Calculated properties

| formula | symmetry | theory | result |
|---|---|---|---|
| CaBe2Ge2 | P4/nmm | r²SCAN | partial DOS of Ca 3d states at E$_{F}$ per eV and Ca atom 0.082; partial DOS of Ge 4s states at E$_{F}$ per eV and Ge atom 0.031; partial DOS of Ge 4p states at E$_{F}$ per eV and Ge atom 0.19 |
| Sr$_{3}$Pt$_{2}$Sn$_{4}$ | C2/m | r²SCAN | partial DOS of Sr 4d states at E$_{F}$ per eV and Sr atom 0.42; partial DOS of Pt 5d states at E$_{F}$ per eV and Pt atom 0.27; partial DOS of Sn 5s states at E$_{F}$ per eV and Sn atom 0.037; partial DOS of Sn 5p states at E$_{F}$ per eV and Sn atom 0.43 |
| Mg$_{2}$AgAu$_{3}$ | C2/m | r²SCAN | partial DOS of Ag 4d states at E$_{F}$ per eV and Ag atom 0.030; partial DOS of Au 5d states at E$_{F}$ per eV and Au atom 0.049 |
| Ni$_{8}$Ge$_{2}$P | Immm | r²SCAN | partial DOS of Ni 3d states at E$_{F}$ per eV and Ni atom 0.57; partial DOS of Ge 4s states at E$_{F}$ per eV and Ge atom 0.028; partial DOS of Ge 4p states at E$_{F}$ per eV and Ge atom 0.28; partial DOS of P 3p states at E$_{F}$ per eV and P atom 0.26 |
| SrPd$_{2}$GaSb | P4/nmm | r²SCAN | partial DOS of Sr 4d states at E$_{F}$ per eV and Sr atom 0.60; partial DOS of Pd 4d states at E$_{F}$ per eV and Pd atom 0.35; partial DOS of Ga 4s states at E$_{F}$ per eV and Ga atom 0.051; partial DOS of Ga 4p states at E$_{F}$ per eV and Ga atom 0.68; partial DOS of Sb 5s states at E$_{F}$ per eV and Sb atom 0.044; partial DOS of Sb 5p states at E$_{F}$ per eV and Sb atom 0.70 |
| YSc$_{3}$Cu$_{2}$ | Pmc2$_{1}$ | r²SCAN | partial DOS of Y 4d states at E$_{F}$ per eV and Y atom 1.00; partial DOS of Sc 3d states at E$_{F}$ per eV and Sc atom 0.97; partial DOS of Cu 3d states at E$_{F}$ per eV and Cu atom 0.070 |
| Hg$_{2}$ZnO$_{3}$ | Cmc2$_{1}$ | r²SCAN | partial DOS of Hg 5d states at E$_{F}$ per eV and Hg atom 0.009; partial DOS of Zn 3d states at E$_{F}$ per eV and Zn atom 0.013; partial DOS of O 2p states at E$_{F}$ per eV and O atom 0.033 |
| Ba$_{2}$Pt$_{4}$AuIn$_{3}$ | P$\bar{4}$m2 | r²SCAN | partial DOS of Ba 5d states at E$_{F}$ per eV and Ba atom 0.40; partial DOS of Pt 5d states at E$_{F}$ per eV and Pt atom 0.25; partial DOS of Au 5d states at E$_{F}$ per eV and Au atom 0.095; partial DOS of In 5s states at E$_{F}$ per eV and In atom 0.095; partial DOS of In 5p states at E$_{F}$ per eV and In atom 0.56 |
| V$_{2}$MnCo$_{9}$ | P4/mmm | r²SCAN | partial DOS of V 3d states at E$_{F}$ per eV and V atom 0.50; partial DOS of Mn 3d states at E$_{F}$ per eV and Mn atom 0.39; partial DOS of Co 3d states at E$_{F}$ per eV and Co atom 0.89 |
| Sr2Pt6GeAs | C2/m | r²SCAN | partial DOS of Sr 4d states at E$_{F}$ per eV and Sr atom 0.15; partial DOS of Pt 5d states at E$_{F}$ per eV and Pt atom 0.25; partial DOS of Ge 4s states at E$_{F}$ per eV and Ge atom 0.014; partial DOS of Ge 4p states at E$_{F}$ per eV and Ge atom 0.33; partial DOS of As 4s states at E$_{F}$ per eV and As atom 0.040; partial DOS of As 4p states at E$_{F}$ per eV and As atom 0.37 |
| La$_{3}$Ga$_{2}$Si$_{2}$ | C2/m | r²SCAN | partial DOS of La 5d states at E$_{F}$ per eV and La atom 0.67; partial DOS of La 4f states at E$_{F}$ per eV and La atom 0.055; partial DOS of Ga 4s states at E$_{F}$ per eV and Ga atom 0.015; partial DOS of Ga 4p states at E$_{F}$ per eV and Ga atom 0.13; partial DOS of Si 3p states at E$_{F}$ per eV and Si atom 0.14 |
| Rb$_{4}$NpSe$_{5}$ | I4 | r2SCAN+rVV10 | partial DOS of Np 6d states at E$_{F}$ per eV and Np atom 0.063; partial DOS of Np 5f states at E$_{F}$ per eV and Np atom 0.50; partial DOS of Se 4p states at E$_{F}$ per eV and Se atom 0.98 |